First-principles data

r2SCAN+rVV10 with HSE06 band edges predicts that a lead vacancy (V(Pb)) in Na2PbI4 [No. 65] has a no-phonon line energy for electron trapping by the defect in charge state -1 of 2.23 eV, a d_FC (electron capture, initial charge state -1) of 1.21 eV, an average vibrational quantum for electron capture by a centre of charge -1 of 12 meV, a S (Huang–Rhys, lower bound) for e⁻ capture at q = -1 of 102.4, a classical barrier for nonradiative electron capture in the -1 charge state of 0.21 eV and a peak emission energy E_em for electron capture at charge -1 (if radiative) of 1.02 eV.

HSE06 + SOC predicts that holes in Ag3SbS4 [No. 31] has a thermopower S with 1e+18 carriers/cm³ at 900 K of 719 uV/K, a thermopower S with 1e+19 carriers/cm³ at 900 K of 529 uV/K, a thermopower S with 1e+20 carriers/cm³ at 900 K of 336 uV/K and a thermopower S with 1e+21 carriers/cm³ at 900 K of 164 uV/K.

DFT (r2SCAN) gives W5N6 [No. 193] a dω_max/dP of 3.1 cm-1/GPa, a Grüneisen parameter γ_i of the highest-wavenumber mode of 1.54, a lowest mode gamma of vibrations at 50 cm-1 or higher of 0.74 and a volumetric elastic modulus of 352 GPa.

hybrid DFT (HSE06) gives Co4CuAl5 [No. 123] (remark: doubtful: it includes the strain energy of another functional's geometry) a formation enthalpy of -0.40 eV/atom.

r2SCAN+D3(BJ)-ATM gives Li2NbAsO6 [No. 148] a calculated minimum direct energy gap of 3.661 eV.

r2SCAN + SOC predicts that AlTe [No. 160] has a spin-orbit-induced spin splitting in the valence band of 0.00 meV, a conduction-electron spin splitting of 0.00 meV and a linear spin-splitting coefficient of the conduction band of 0.19 eV Å.

r2SCAN with hybrid band edges predicts that the interface between a-Ge0.8Mg0.2O1.8 and 4H-SiC (remark: a learned potential made the glass) has a valence band discontinuity (hole barrier) of 3.214 eV.

DFT (r2SCAN) gives TmP5O14 [C2/c] an electron effective mass of 0.55 m0.

MACE-MPA-0 (machine-learned potential) predicts that Cs4Sn2Cl4IBr3 [No. 38] has a formation enthalpy of -1.61 eV/atom.

DFT (r2SCAN) predicts that Ba3Ca2Si2N6 [No. 15] (at T = 600 K) has a lattice thermal conductivity along the a axis within a single 100 nm grain of 1.4 W m⁻¹ K⁻¹, a κ_L along b in a single 100 nm grain of 1.2 W m⁻¹ K⁻¹ and a grain-interior phonon thermal conductivity parallel to c at 100 nm grain size of 1.4 W m⁻¹ K⁻¹.

r2SCAN+rVV10 gives BaO2 (001) deposited on BaSnO3 (100) an interface separation energy of 0.716 J/m^2, a shortest interatomic distance across the interface of 2.50 Å and an interface dipole barrier of -0.769 eV.

r2SCAN+rVV10 gives AgCd2InSe4 [No. 121] (at T = 300 K) a phonon frequency below which 50% of the heat is carried for a grain size of 100 nm of 32 cm⁻¹ and a phonon frequency below which 90% of the heat is carried for a grain size of 100 nm of 96 cm⁻¹.

DFT (r2SCAN) predicts that CsGeB3O7 [No. 33] has an elastic constant C11 of 63.4 GPa, an elastic constant C12 of 20.8 GPa, an elastic constant C13 of 22.7 GPa, an elastic constant C22 of 35.0 GPa, an elastic constant C23 of 17.1 GPa and an elastic constant C33 of 115 GPa.

DFT (r2SCAN) gives NbRu5Al4 [P4/mmm] a lowest optical phonon frequency at Γ (imaginary shown as negative) of 76.06 cm⁻¹.

HSE06+D3(BJ) gives SbAs3O4F4 [No. 1] an electron effective mass of 1.24 m0.

DFT (r2SCAN) predicts that SbO(PO4) [P212121] has an O 2p orbital occupancy per atom of 5.0 and a normalized first moment of the occupied O 2p projected density of states about the VBM of -2.83 eV.

r2SCAN+rVV10 with HSE06 band edges gives Sn vacancy in Cd2SnSiAs4 [I-4] (remark: further charges may be stable) a no-phonon line energy for electron trapping by the defect in charge state +2 of 0.55 eV, a d_FC (electron capture, initial charge state +2) of 0.40 eV, an average vibrational quantum for electron capture by a centre of charge +2 of 17 meV, a S (Huang–Rhys, lower bound) for e⁻ capture at q = +2 of 22.8 and a classical barrier for nonradiative electron capture in the +2 charge state of 0.01 eV.

r2SCAN+U+rVV10 predicts that CsSrMnCl6 [No. 5] has a hole effective mass at 20° from [10−1] of 12 m0 and a hole effective mass along [010] of 27 m0.

DFT (r2SCAN) predicts that Ba3Ga2N4 [No. 52] (at T = 600 K) has a 50% thermal conductivity accumulation frequency of 55 cm⁻¹ and a 90% thermal conductivity accumulation frequency of 259 cm⁻¹.

DFT (r2SCAN) gives BP [No. 186] a formation enthalpy of -0.48 eV/atom. Experiment gives BP (cubic, F-43m) a formation enthalpy of -115.5 kJ/mol (298 K).

DFT (r2SCAN) gives Rh4GaAs [Pmc21] an As 4s orbital occupancy per atom of 1.5, a centre of gravity of the occupied As 4s states with respect to the Fermi energy of -12.74 eV, an As 4p orbital occupancy per atom of 3.2 and a centre of gravity of the occupied As 4p states with respect to the Fermi energy of -5.52 eV.

r2SCAN+rVV10 predicts that Rb2K2HgSb2 [No. 166] (at T = 300 K) has an a-axis phonon thermal conductivity κ_ph of 0.82 W m⁻¹ K⁻¹, a κ_L,b of 0.82 W m⁻¹ K⁻¹ and a lattice thermal conductivity along [001] of 0.78 W m⁻¹ K⁻¹.

DFT (PBEsol) predicts that SrAg5 [No. 216] (1.5 GPa) has a lowest optical phonon frequency at Γ (imaginary shown as negative) of 56.15 cm⁻¹.

r2SCAN+U gives Cu2Cr2O7 [No. 15] an energy above the hull (EAH) of 72 meV/atom and a ρ of 4.01 g/cm3.